Calculated properties

Compound & Symmetry & Case & Method & Remark & Result & experiment \\
\hline
Rb2PaU2S6 & C2/m, #12 & - & r2SCAN+rVV10 & - & effective density of valence states at 300 K 8.4e+20 per cm³; distance to the next valence band of its spin 0.00 eV; distance to the valence top of the other spin 2.68 eV & - \\
Mg4P6N12Te & I-43m & - & r²SCAN & - & electron Frohlich coupling 1.09; electron polaron binding 101 meV; electron polaron mass 0.53 m_e; hole Frohlich coupling 2.32; hole polaron binding 218 meV; hole polaron mass 3.3 m_e & - \\
Ag2CdGeTe2Se2 & C2, #5 & (100) surface, terminated by a half-occupied layer of Ag, with Te beneath, from the bulk band edges & r2SCAN+rVV10 & - & surface ionization energy 4.96 eV & - \\
V3As2 & C2/m, #12 & - & r²SCAN & - & formation energy -0.61 eV/atom & - \\
TiCrRu4Ir2 & Cmmm & - & PET-OMat-S (machine-learned potential) & - & formation energy -0.21 eV/atom & - \\
FrAuPo2 & P4/mbm, #127 & - & HSE & - & calculated band gap 0.95 eV & - \\
Li3BO3 & P21/c & - & HSE & - & electronic permittivity 2.49; refractive index 1.58; birefringence 0.070; reflectance below the gap 0.050; electronic polarisability 4.76 Å³ per formula unit & - \\
AgBO2 & Cc, #9 & p-type transport & r2SCAN + SOC & - & Seebeck coefficient at 900 K (doping 1e+18 per cm³) 701 μV/K; Seebeck coefficient at 900 K (doping 1e+19 per cm³) 503 μV/K; Seebeck coefficient at 900 K (doping 1e+20 per cm³) 306 μV/K; Seebeck coefficient at 900 K (doping 1e+21 per cm³) 119 μV/K & - \\
Mg2HfRh3 & P4/mmm, #123 & - & r²SCAN & - & calculated band gap 0.00 eV & - \\
NaHgF3 & R3c & - & rev-vdW-DF2 & - & formation energy -2.01 eV/atom & - \\
Sn6Te3Se2S & C2/m, #12 & - & r2SCAN+rVV10 & - & elastic constant (C44) 50.0 GPa; elastic constant (C55) 50.2 GPa; elastic constant (C66) 33.3 GPa; elastic constant (C15) -21.7 GPa; elastic constant (C25) 21.9 GPa; elastic constant (C35) -0.1 GPa & - \\
cubic C (111) with a fcc Pt (111) overlayer, fit 2 & - & - & r2SCAN+rVV10 with HSE06 band edges & this method failed a lab check: a barrier's change between two metals on one substrate & electron barrier 4.21 eV; hole barrier 1.10 eV & Pt on C (diamond): Schottky barrier for holes 2 eV (film, boron-doped, oxidised surface) \\
KLi3Np2S6 & C2/m & - & r²SCAN & - & formation energy -1.67 eV/atom & - \\
Nb2PdAl3 & P63/mmc & - & r²SCAN & - & field gradient Vzz (Nb) -2.85 ×10²¹ V/m²; field gradient's asymmetry (Nb) 0.00; quadrupole coupling size (Nb) 22.1 MHz; highest NQR line (Nb) 3.68 MHz; field gradient Vzz (Pd) 5.91 ×10²¹ V/m²; field gradient's asymmetry (Pd) 0.00 & - \\
CrNb2CN2 & Immm, #71 & - & r2SCAN+rVV10 & - & volume 10.3 Å³/atom & - \\
Zr4InGaC2 & P-6m2, #187 & - & r²SCAN & - & shear modulus 91.5 GPa; Young's modulus 223 GPa; Poisson ratio 0.22; density 6.72 g/cm³; hydrostatic bulk modulus 131 GPa; universal anisotropy index 0.06 & - \\